When the (11-28) surface of Ti2B2C (P63/mmc) is calculated with GGA-PBEsol, the surface energy per unit area is 3.55 J m⁻².